C12H36Cl2MoP4 (I-42m) / hybrid DFT (HSE06) / calculated minimum vertical gap between the valence and conduction bands 2.53 eV
beryllium fluoride (BeF2) (P6222) / r2SCAN shifted to the HSE06 gap / refractive index in the long-wavelength limit 1.30 / ε∞ 1.68 / real refractive index (589 nm) 1.30 / Δn(λ → ∞) 0.001 / Δn(589 nm) 0.001 / Abbe number (νd) 150; vs measured: BeF2 (amorphous): refractive index 1.275 (visible light, printed wavelength doubtful)
yttrium gallium oxide (Y3GaO6) (R3) / CHGNet 0.3.0 (machine-learned potential) / min. optical phonon freq. at Γ (imag. as negative) 121.1 1/cm
KPbInBr6 (P-31c) / r2SCAN+rVV10 / basal-plane hole effective mass 6.3 m_e / hole mass parallel to the c-axis 8.4 m_e
SnSe (I4/m), at 3 GPa / hybrid DFT (HSE06) / calculated Eg^dir 1.322 eV; vs measured: SnSe (orthorhombic, Pnma) at ambient pressure: smallest direct gap 1.2 eV (300 K)
intermetallic MoAu (P21/m) / DFT (r2SCAN) / min. optical phonon freq. at Γ (imag. as negative) 64.72 1/cm
Sm(SeO3)Cl (Pnma), sulfur replacing chlorine, in equilibrium with the competing phases the host would decompose into / r2SCAN with HSE06 band edges / charge-state +2 formation energy (EF at the VB maximum) 0.70 eV / charge-state +1 formation energy (EF at the VB maximum) 2.52 eV / charge-state 0 formation energy (EF at the VB maximum) 4.37 eV / charge-state -1 formation energy (EF at the VB maximum) 6.96 eV
ordered Hf0.5Zr0.5Al3(112) surface (P4/mmm) / DFT-PBEsol / γ_surf 1.7 J/m²